compound; space group; functional; formation energy [eV/atom]
CaGaGeH; #156; r2SCAN+rVV10; -0.54